Calculated properties

At the OFR2 level, monoclinic MnRh2TeO8 (P2/m) shows a total magnetic moment of 2.98 μB/formula unit.

According to r²SCAN+rVV10, monoclinic CsTlBi2S4 (Pm) has a net magnetic moment of 0.00 μB per formula unit.

At the r²SCAN+rVV10 level, monoclinic Be2GeSiN4 (Pc) shows a total spin moment per formula unit of 0.00 μB.

At the DFT-r2SCAN level, orthorhombic Ga2VO4 (Imma) shows a total spin moment of 0.00 μB/formula unit.

At the r²SCAN+rVV10 level, monoclinic BaSe2 (C2/c) shows a net magnetisation of 0.00 μB per formula unit.

According to DFT-HSE06, Fe2W2O9 (C2/c) has a magnetic moment of 0.00 μB/formula unit.

At the HSEsol level, monoclinic Pb2Lu17Ta5O42 (C2) shows a magnetic moment per formula unit of 0.00 μB.

According to r²SCAN+rVV10, orthorhombic CdSiN2 (Pna21) has a net magnetisation of 0.00 μB per formula unit.

According to DFT-HSE06, orthorhombic Ni5Al (Pmmn) (remark: another spin order may be lower) has a total magnetic moment of 3.05 μB per formula unit.

According to DFT-r2SCAN, triclinic BaAlO4 (P1) (remark: the magnetic order is undecided) has a net moment of 0.40 μB/formula unit.

At the DFT-r2SCAN level, Cs2BaSrSi2Te6 (C2) shows a magnetic moment of 0.00 μB per formula unit.

According to r²SCAN+U, cubic Ba2CoUO6 (Fm-3m) has a magnetic moment of 0.00 μB per formula unit.

According to r²SCAN+D4, rhombohedral Y5Cu2O4(OH)2Se2S2 (R-3m) has a net magnetic moment of 0.00 μB per formula unit.

According to DFT-r2SCAN, tetragonal TaReSi3 (P4/nmm) has a total magnetic moment per formula unit of 0.00 μB.

At the DFT-r2SCAN level, ZnNi2O4 (I41/a) shows a magnetic moment per formula unit of 2.00 μB.

According to r²SCAN+D4, trigonal TiSeS (P-3m1) has a total magnetic moment per formula unit of 0.00 μB.

According to DFT-r2SCAN, tetragonal Zr5O4 (I4/m) has a total magnetic moment of 0.00 μB per formula unit.

At the DFT (LDA) level, hexagonal MnGeN2 (P63/mmc) (remark: another spin order may be lower) shows a total spin moment of 1.75 μB per formula unit.

According to HISS, rhombohedral VPbO2 (R-3m) (remark: another spin order may be lower) has a total spin moment per formula unit of 1.98 μB.

At the DFT-HSE06 level, cubic PrN (Fm-3m) (remark: other calculations of this phase find no net moment) shows a net magnetic moment of 1.97 μB/formula unit.

According to DFT-r2SCAN, rhombohedral Zn3FeCr8Se16 (R3m) has a magnetic moment of 20.00 μB/formula unit.

At the SCAN+rVV10 level, trigonal MnNiPdO6 (P312) (remark: another spin order may be lower) shows a magnetic moment per formula unit of 3.00 μB.

According to r²SCANh, CdSiP2 chalcopyrite has a magnetic moment of 0.00 μB per formula unit.

At the r²SCAN+U level, tetragonal Fe3Sb2O10 (P42/mnm) (remark: the magnetic order is undecided) shows a magnetic moment of 4.00 μB/formula unit.

At the optB86b-vdW level, Li(NH3)I (Cmc21) shows a total magnetic moment of 0.00 μB/formula unit.

According to r²SCAN+U, monoclinic NaTi2Cl6 (C2/m) (remark: the magnetic order is undecided) has a net moment per formula unit of 3.00 μB.

According to PBEsol+SOC, hexagonal ZrVP (P-62m) has a magnetic moment of 0.98 μB per formula unit.

According to r²SCAN+rVV10, trigonal La4Se2Cl3 (P-3m1) has a net moment of 0.00 μB/formula unit.

According to DFT-r2SCAN, trigonal MnTaP2 (P-3m1) (remark: another spin order may be lower) has a magnetic moment per formula unit of 2.53 μB.

According to DFT-r2SCAN, orthorhombic Re2IrB6 (Cmcm) has a total spin moment of 0.00 μB/formula unit.

According to DFT-r2SCAN, orthorhombic Li2AgRuF8 (Cmmm) has a net magnetisation of 0.00 μB per formula unit.

At the optB86b-vdW level, orthorhombic LuTe3 (Cmcm) shows a net magnetic moment of 0.00 μB per formula unit.